According to r2SCAN, Ta$_{3}$Mn$_{2}$Fe in P4/mmm, tetragonal has an imaginary part of the interband dielectric function at 3 eV of 27 and an imaginary part of the interband dielectric function at 5 eV of 16. According to r2SCAN+rVV10, La$_{3}$YSe$_{4}$ in Cmmm, orthorhombic has an imaginary part of the interband dielectric function at 3 eV of 1.5 and an imaginary part of the interband dielectric function at 5 eV of 6.7. According to r2SCAN, HfPd$_{5}$ in Cmmm, orthorhombic has an imaginary part of the interband dielectric function at 0.5 eV of 35, an imaginary part of the interband dielectric function at 0.75 eV of 35, an imaginary part of the interband dielectric function at 1 eV of 35, an imaginary part of the interband dielectric function at 1.25 eV of 30, an imaginary part of the interband dielectric function at 1.5 eV of 25 and an imaginary part of the interband dielectric function at 2 eV of 22. At the r2SCAN level, SrAu$_{2}$Ge$_{2}$ in P4/nmm, tetragonal shows an imaginary part of the interband dielectric function at 3 eV of 9.4 and an imaginary part of the interband dielectric function at 5 eV of 7.1. According to r2SCAN+rVV10, La2PtP in R-3m has an imaginary part of the interband dielectric function at 3 eV of 22 and an imaginary part of the interband dielectric function at 5 eV of 6.2. According to r2SCAN, Ta$_{3}$W$_{4}$Mo$_{2}$ in P$\bar{3}$m1, trigonal has an imaginary part of the interband dielectric function at 3 eV of 21 and an imaginary part of the interband dielectric function at 5 eV of 19. At the r2SCAN level, Pd$_{2}$Ag$_{5}$Al in Pbam, orthorhombic shows an imaginary part of the interband dielectric function at 3 eV of 6.9 and an imaginary part of the interband dielectric function at 5 eV of 4.8. At the r2SCAN level, LaY2Au2Zn2Si4 in Immm shows an imaginary part of the interband dielectric function at 3 eV of 15 and an imaginary part of the interband dielectric function at 5 eV of 8.6. At the r2SCAN level, Pt7Sn in Fm-3m shows an imaginary part of the interband dielectric function at 3 eV of 12 and an imaginary part of the interband dielectric function at 5 eV of 6.4. At the r2SCAN level, Ti$_{5}$Nb$_{2}$ in C2/c, monoclinic shows an imaginary part of the interband dielectric function at 0.5 eV of 93, an imaginary part of the interband dielectric function at 0.75 eV of 59, an imaginary part of the interband dielectric function at 1 eV of 50, an imaginary part of the interband dielectric function at 1.25 eV of 38, an imaginary part of the interband dielectric function at 1.5 eV of 33 and an imaginary part of the interband dielectric function at 2 eV of 27. According to r2SCAN, ZrPtCuIn in F$\bar{4}$3m, cubic has an imaginary part of the interband dielectric function at 3 eV of 14 and an imaginary part of the interband dielectric function at 5 eV of 15. At the r2SCAN level, La6CoRuSn2 in I4/mmm shows an imaginary part of the interband dielectric function at 0.5 eV of 25, an imaginary part of the interband dielectric function at 0.75 eV of 22, an imaginary part of the interband dielectric function at 1 eV of 27, an imaginary part of the interband dielectric function at 1.25 eV of 26, an imaginary part of the interband dielectric function at 1.5 eV of 27 and an imaginary part of the interband dielectric function at 2 eV of 18. According to r2SCAN, Nb3Ga2 in P4/mbm has an imaginary part of the interband dielectric function at 3 eV of 18 and an imaginary part of the interband dielectric function at 5 eV of 10. According to r2SCAN+rVV10, 1T-CrS$_{2}$ has an imaginary part of the interband dielectric function at 0.5 eV of 24, an imaginary part of the interband dielectric function at 0.75 eV of 16, an imaginary part of the interband dielectric function at 1 eV of 15, an imaginary part of the interband dielectric function at 1.25 eV of 13, an imaginary part of the interband dielectric function at 1.5 eV of 7.0 and an imaginary part of the interband dielectric function at 2 eV of 6.8. At the r2SCAN level, Pt$_{3}$Cu$_{12}$Au in P4/mmm, tetragonal shows an imaginary part of the interband dielectric function at 3 eV of 9.8 and an imaginary part of the interband dielectric function at 5 eV of 4.9. According to r2SCAN, TiVZn$_{2}$ in P4/mmm, tetragonal has an imaginary part of the interband dielectric function at 0.5 eV of 56, an imaginary part of the interband dielectric function at 0.75 eV of 42, an imaginary part of the interband dielectric function at 1 eV of 40, an imaginary part of the interband dielectric function at 1.25 eV of 31, an imaginary part of the interband dielectric function at 1.5 eV of 23 and an imaginary part of the interband dielectric function at 2 eV of 21. According to r2SCAN, Sr$_{2}$Rh$_{5}$B$_{4}$ in Fmmm, orthorhombic has an imaginary part of the interband dielectric function at 3 eV of 10 and an imaginary part of the interband dielectric function at 5 eV of 7.3. According to r2SCAN, SrAu$_{2}$ZnIn in I$\bar{4}$m2, tetragonal has an imaginary part of the interband dielectric function at 0.5 eV of 55, an imaginary part of the interband dielectric function at 0.75 eV of 30, an imaginary part of the interband dielectric function at 1 eV of 34, an imaginary part of the interband dielectric function at 1.25 eV of 22, an imaginary part of the interband dielectric function at 1.5 eV of 19 and an imaginary part of the interband dielectric function at 2 eV of 15. According to r2SCAN, CeTcAsN in P4/nmm, tetragonal has an imaginary part of the interband dielectric function at 3 eV of 14 and an imaginary part of the interband dielectric function at 5 eV of 7.2. According to r2SCAN, Sr$_{2}$LaPtO$_{6}$ in Fm$\bar{3}$m, cubic has an imaginary part of the interband dielectric function at 0.5 eV of 0.91, an imaginary part of the interband dielectric function at 0.75 eV of 0.20, an imaginary part of the interband dielectric function at 1 eV of 0.12, an imaginary part of the interband dielectric function at 1.25 eV of 0.30, an imaginary part of the interband dielectric function at 1.5 eV of 0.46 and an imaginary part of the interband dielectric function at 2 eV of 1.1. At the r2SCAN level, HfPd$_{7}$Ga$_{2}$ in I4/mmm, tetragonal shows an imaginary part of the interband dielectric function at 3 eV of 14 and an imaginary part of the interband dielectric function at 5 eV of 7.5. According to r2SCAN+rVV10, MgAu4Bi5 in C2/m has an imaginary part of the interband dielectric function at 0.5 eV of 66, an imaginary part of the interband dielectric function at 0.75 eV of 61, an imaginary part of the interband dielectric function at 1 eV of 51, an imaginary part of the interband dielectric function at 1.25 eV of 43, an imaginary part of the interband dielectric function at 1.5 eV of 39 and an imaginary part of the interband dielectric function at 2 eV of 26. According to r2SCAN, AuSc$_{4}$TeSe$_{2}$ in P2/m, monoclinic has an imaginary part of the interband dielectric function at 3 eV of 4.4 and an imaginary part of the interband dielectric function at 5 eV of 8.4. According to r2SCAN, Ac$_{2}$Au$_{4}$ZnSi$_{3}$ in P$\bar{4}$m2, tetragonal has an imaginary part of the interband dielectric function at 3 eV of 12 and an imaginary part of the interband dielectric function at 5 eV of 7.3. At the r2SCAN level, W$_{2}$RhIr$_{5}$ in Amm2, orthorhombic shows an imaginary part of the interband dielectric function at 0.5 eV of 54, an imaginary part of the interband dielectric function at 0.75 eV of 45, an imaginary part of the interband dielectric function at 1 eV of 37, an imaginary part of the interband dielectric function at 1.25 eV of 32, an imaginary part of the interband dielectric function at 1.5 eV of 29 and an imaginary part of the interband dielectric function at 2 eV of 32. At the r2SCAN level, Ca$_{2}$Pd$_{4}$BiSb$_{3}$ in P$\bar{4}$m2, tetragonal shows an imaginary part of the interband dielectric function at 3 eV of 8.9 and an imaginary part of the interband dielectric function at 5 eV of 7.2. At the r2SCAN level, YScZn2 in P4/mmm shows an imaginary part of the interband dielectric function at 0.5 eV of 14, an imaginary part of the interband dielectric function at 0.75 eV of 9.2, an imaginary part of the interband dielectric function at 1 eV of 12, an imaginary part of the interband dielectric function at 1.25 eV of 20, an imaginary part of the interband dielectric function at 1.5 eV of 20 and an imaginary part of the interband dielectric function at 2 eV of 18. At the r2SCAN level, Ba$_{3}$Zn$_{9}$Al$_{2}$ in Immm, orthorhombic shows an imaginary part of the interband dielectric function at 3 eV of 12 and an imaginary part of the interband dielectric function at 5 eV of 3.6. At the r2SCAN level, PdAgAu2 in Fm-3m shows an imaginary part of the interband dielectric function at 3 eV of 8.9 and an imaginary part of the interband dielectric function at 5 eV of 4.6. At the r2SCAN level, Nb$_{3}$Co$_{4}$Ga$_{2}$ in P$\bar{3}$m1, trigonal shows an imaginary part of the interband dielectric function at 0.5 eV of 35, an imaginary part of the interband dielectric function at 0.75 eV of 31, an imaginary part of the interband dielectric function at 1 eV of 31, an imaginary part of the interband dielectric function at 1.25 eV of 22, an imaginary part of the interband dielectric function at 1.5 eV of 27 and an imaginary part of the interband dielectric function at 2 eV of 31. According to r2SCAN, Ti$_{8}$ZnC$_{4}$ in C2/m, monoclinic has an imaginary part of the interband dielectric function at 3 eV of 14 and an imaginary part of the interband dielectric function at 5 eV of 9.6. According to r2SCAN, Ca$_{2}$Rh$_{3}$PtSi$_{4}$ in P$\bar{4}$m2, tetragonal has an imaginary part of the interband dielectric function at 0.5 eV of 88, an imaginary part of the interband dielectric function at 0.75 eV of 66, an imaginary part of the interband dielectric function at 1 eV of 42, an imaginary part of the interband dielectric function at 1.25 eV of 31, an imaginary part of the interband dielectric function at 1.5 eV of 21 and an imaginary part of the interband dielectric function at 2 eV of 9.7.